Within r²SCAN, rhombohedral KYbS2 in R-3m, rhombohedral is found to have a field gradient Vzz (K) of -2.02 ×10²¹ V/m², a field gradient's asymmetry (K) of 0.00, a quadrupole coupling size (K) of 2.95 MHz, a highest NQR line (K) of 1.48 MHz, a field gradient Vzz (S) of 1.66 ×10²¹ V/m² and a field gradient's asymmetry (S) of 0.06.
tetragonal BeGeN2 in I-42d, tetragonal was studied in r²SCAN, where its field gradient Vzz (Be) equals -0.039 ×10²¹ V/m², its field gradient's asymmetry (Be) equals 0.00, its quadrupole coupling size (Be) equals 0.050 MHz, its highest NQR line (Be) equals 0.025 MHz, its field gradient Vzz (Ge) equals -0.25 ×10²¹ V/m² and its field gradient's asymmetry (Ge) equals 0.00.
cubic Ca8PN4 in F-43m, cubic was studied in r²SCAN, where its field gradient Vzz (P) equals 0.00 ×10²¹ V/m², its field gradient Vzz (N) equals -0.83 ×10²¹ V/m², its field gradient's asymmetry (N) equals 0.00, its quadrupole coupling size (N) equals 0.409 MHz and its highest NQR line (N) equals 0.306 MHz.
monoclinic C9H18ClNO2 in P21, monoclinic was studied in r2SCAN+rVV10, where its field gradient Vzz (N) equals 2.09 ×10²¹ V/m², its field gradient's asymmetry (N) equals 0.04, its quadrupole coupling size (N) equals 1.03 MHz, its highest NQR line (N) equals 0.783 MHz, its field gradient Vzz (Cl) equals -2.83 ×10²¹ V/m² and its field gradient's asymmetry (Cl) equals 0.03.
Within r²SCAN, tetragonal YInSn2 in I4/mmm, tetragonal is found to have a field gradient Vzz (Y) of -2.05 ×10²¹ V/m², a field gradient's asymmetry (Y) of 0.00, a field gradient Vzz (In) of 13.6 ×10²¹ V/m², a field gradient's asymmetry (In) of 0.00, a quadrupole coupling size (In) of 255 MHz and a highest NQR line (In) of 42.4 MHz.
tetragonal SrRu2Si2 in I4/mmm, tetragonal was studied in r²SCAN, where its field gradient Vzz (Sr) equals -9.08 ×10²¹ V/m², its field gradient's asymmetry (Sr) equals 0.00, its quadrupole coupling size (Sr) equals 66.9 MHz, its highest NQR line (Sr) equals 11.2 MHz, its field gradient Vzz (Ru) equals 9.11 ×10²¹ V/m² and its field gradient's asymmetry (Ru) equals 0.00.
Within r2SCAN+rVV10, monoclinic KNaZnTe2 in C2/c, monoclinic is found to have a field gradient Vzz (K) of -1.06 ×10²¹ V/m², a field gradient's asymmetry (K) of 0.85, a quadrupole coupling size (K) of 1.55 MHz, a highest NQR line (K) of 0.862 MHz, a field gradient Vzz (Na) of -0.32 ×10²¹ V/m² and a field gradient's asymmetry (Na) of 0.56.
tetragonal Sr2CaInO in P4/mmm, tetragonal was studied in r2SCAN+rVV10, where its field gradient Vzz (O) equals -1.10 ×10²¹ V/m², its field gradient's asymmetry (O) equals 0.00, its quadrupole coupling size (O) equals 0.679 MHz and its highest NQR line (O) equals 0.204 MHz.
orthorhombic AgScSnSe3 in Pnma, orthorhombic was studied in r2SCAN+rVV10, where its field gradient Vzz (Ag) equals -12.5 ×10²¹ V/m², its field gradient's asymmetry (Ag) equals 0.22, its field gradient Vzz (Sc) equals -2.80 ×10²¹ V/m², its field gradient's asymmetry (Sc) equals 0.67, its quadrupole coupling size (Sc) equals 14.9 MHz and its highest NQR line (Sc) equals 3.04 MHz.
Within r²SCAN, tetragonal Ag2Au3 in I4/mmm, tetragonal is found to have a field gradient Vzz (Ag) of -2.32 ×10²¹ V/m² and a field gradient's asymmetry (Ag) of 0.00.
CaLa3Ru in Pm-3m was studied in r²SCAN, where its field gradient Vzz (Ca) equals 0.00 ×10²¹ V/m², its field gradient Vzz (La) equals 2.74 ×10²¹ V/m², its field gradient's asymmetry (La) equals 0.00, its quadrupole coupling size (La) equals 13.7 MHz, its highest NQR line (La) equals 2.93 MHz and its field gradient Vzz (Ru) equals 0.00 ×10²¹ V/m².
Within r²SCAN, monoclinic V2CrPt8 in C2/m, monoclinic is found to have a field gradient Vzz (V) of -0.57 ×10²¹ V/m², a quadrupole coupling size (V) of 0.718 MHz, a highest NQR line (V) of 0.152 MHz, a field gradient Vzz (Cr) of -0.65 ×10²¹ V/m² and a field gradient's asymmetry (Cr) of 0.82.
Within r²SCAN, orthorhombic TiMnB3 in Cmcm, orthorhombic is found to have a field gradient Vzz (Ti) of -1.32 ×10²¹ V/m², a field gradient's asymmetry (Ti) of 0.84, a quadrupole coupling size (Ti) of 7.89 MHz, a highest NQR line (Ti) of 1.56 MHz, a field gradient Vzz (Mn) of -2.65 ×10²¹ V/m² and a field gradient's asymmetry (Mn) of 0.86.
tetragonal VNi4Pt3 in I4/mmm, tetragonal was studied in r²SCAN, where its field gradient Vzz (V) equals 1.48 ×10²¹ V/m², its field gradient's asymmetry (V) equals 0.00, its quadrupole coupling size (V) equals 1.86 MHz, its highest NQR line (V) equals 0.399 MHz, its field gradient Vzz (Ni) equals 1.33 ×10²¹ V/m² and its field gradient's asymmetry (Ni) equals 0.92.
monoclinic TlCrGeTe3 in P21/m, monoclinic was studied in r2SCAN+rVV10, where its field gradient Vzz (Ge) equals -5.34 ×10²¹ V/m², its field gradient's asymmetry (Ge) equals 0.04, its quadrupole coupling size (Ge) equals 25.3 MHz and its highest NQR line (Ge) equals 4.22 MHz.
Sc3CoGa2 in Pnma was studied in r²SCAN, where its field gradient Vzz (Co) equals 8.18 ×10²¹ V/m², its field gradient's asymmetry (Co) equals 0.08, its quadrupole coupling size (Co) equals 83.1 MHz and its highest NQR line (Co) equals 17.8 MHz.
Within r²SCAN, rhombohedral AgCu8Se6 in R-3, rhombohedral is found to have a field gradient Vzz (Ag) of -0.79 ×10²¹ V/m², a field gradient's asymmetry (Ag) of 0.00, a field gradient Vzz (Se) of 8.25 ×10²¹ V/m² and a field gradient's asymmetry (Se) of 0.60.
monoclinic Rb4LiF6 in Cc, monoclinic was studied in r²SCAN, where its field gradient Vzz (Li) equals 0.21 ×10²¹ V/m², its field gradient's asymmetry (Li) equals 0.30, its quadrupole coupling size (Li) equals 0.207 MHz and its highest NQR line (Li) equals 0.105 MHz.
Within r2SCAN+rVV10, Sr2YS3 in Fddd is found to have a field gradient Vzz (Y) of 0.72 ×10²¹ V/m² and a field gradient's asymmetry (Y) of 0.31.
trigonal NaTlPuBr6 in P-31c, trigonal was studied in r2SCAN+U, where its field gradient Vzz (Na) equals 0.045 ×10²¹ V/m², its field gradient's asymmetry (Na) equals 0.00, its quadrupole coupling size (Na) equals 0.114 MHz, its highest NQR line (Na) equals 0.057 MHz, its field gradient Vzz (Tl) equals -0.95 ×10²¹ V/m² and its field gradient's asymmetry (Tl) equals 0.00.
Within r²SCAN, monoclinic NaLiP2O6 in C2/c, monoclinic is found to have a field gradient Vzz (Na) of 1.19 ×10²¹ V/m², a field gradient's asymmetry (Na) of 0.79, a quadrupole coupling size (Na) of 3.00 MHz, a highest NQR line (Na) of 1.64 MHz, a field gradient Vzz (Li) of -0.195 ×10²¹ V/m² and a field gradient's asymmetry (Li) of 0.20.
trigonal Ba6RhPtAg in P-31c, trigonal was studied in r²SCAN, where its field gradient Vzz (Ba) equals -5.84 ×10²¹ V/m², its field gradient's asymmetry (Ba) equals 0.87, its quadrupole coupling size (Ba) equals 33.3 MHz, its highest NQR line (Ba) equals 18.7 MHz, its field gradient Vzz (Rh) equals -0.67 ×10²¹ V/m² and its field gradient's asymmetry (Rh) equals 0.00.
monoclinic Li2InI3 in C2/m, monoclinic was studied in r2SCAN+rVV10, where its field gradient Vzz (In) equals -3.22 ×10²¹ V/m², its field gradient's asymmetry (In) equals 0.57, its quadrupole coupling size (In) equals 60.1 MHz and its highest NQR line (In) equals 9.74 MHz.
Within r²SCAN, monoclinic CaBO2(OH) in P21, monoclinic is found to have a field gradient Vzz (Ca) of 2.58 ×10²¹ V/m², a field gradient's asymmetry (Ca) of 0.17, a quadrupole coupling size (Ca) of 2.54 MHz, a highest NQR line (Ca) of 0.543 MHz, a field gradient Vzz (H) of 3.65 ×10²¹ V/m² and a field gradient's asymmetry (H) of 0.11.